DFT results

β-molybdenum digermanide (MoGe2) was studied in PBEsol+DMFT, where its electronic specific heat coefficient equals 1.314 mJ/(mol K²).
YNi2Cd (P6_3/mmc) was studied in PBEsol+DMFT, where its electronic specific heat coefficient equals 6.636 mJ/(mol K²).
Zn3CuS4 (P-43m) was studied in PBEsol+DMFT, where its electronic specific heat coefficient equals 7.240 mJ/(mol K²).
PdCo2PtSn2 (P3m1) was studied in PBEsol+DMFT, where its electronic specific heat coefficient equals 27.072 mJ/(mol K²).
MgZrRhGa (F-43m) was studied in PBEsol+DMFT, where its electronic specific heat coefficient equals 5.960 mJ/(mol K²).
MoSi2-type Ti2Pd (I4/mmm) was studied in PBEsol+DMFT, where its electronic specific heat coefficient equals 5.085 mJ/(mol K²).
Mo2Co3 (R-3m) was studied in PBEsol+DMFT, where its electronic specific heat coefficient equals 69.10 mJ/(mol K²).
Within PBEsol+DMFT, TaRu2Al6 (Fmmm) is found to have an electronic specific heat coefficient of 20.547 mJ/(mol K²).
Within PBEsol+DMFT, HfTaWMo (Cmm2) is found to have an electronic specific heat coefficient of 9.780 mJ/(mol K²).
TaCo2Al (Fm-3m) (+2% biaxial strain in the (110) plane) was studied in PBEsol+DMFT, where its electronic specific heat coefficient equals 21.196 mJ/(mol K²).
Within PBEsol+DMFT, Co2RuSi2 (Fmmm) is found to have an electronic specific heat coefficient of 21.750 mJ/(mol K²).
Ni3Sn2Sb2 (Cm) was studied in PBEsol+DMFT, where its electronic specific heat coefficient equals 7.903 mJ/(mol K²).
NiB (I41/amd) was studied in PBEsol+DMFT, where its electronic specific heat coefficient equals 2.944 mJ/(mol K²).
Ti2RuGe2 (P4/mbm) was studied in PBEsol+DMFT, where its electronic specific heat coefficient equals 6.435 mJ/(mol K²).
TiCu8 (I4/mmm) was studied in PBEsol+DMFT, where its electronic specific heat coefficient equals 19.647 mJ/(mol K²).
Within PBEsol+DMFT, Rh2ZnCoBi8 (I4/mmm) is found to have an electronic specific heat coefficient of 18.84 mJ/(mol K²).